Computed values

1. MnRh$_5$In$_4$ (P4/mmm): r2SCAN real part of the dielectric function at 633 nm -1.7, Im(ε) at 633 nm 20
2. RbGdMgSe3 (Cmcm): r2SCAN+rVV10 Gd quadrupolar coupling constant C$_Q$ (absolute value) 269 MHz, maximum gadolinium nuclear quadrupole resonance (NQR) frequency 139 MHz, Mg-site V$_{zz}$ -1.23 ×10²¹ V/m², η of the EFG at Mg 0.12, Mg quadrupolar coupling constant C$_Q$ (absolute value) 5.93 MHz, maximum magnesium nuclear quadrupole resonance (NQR) frequency 1.77 MHz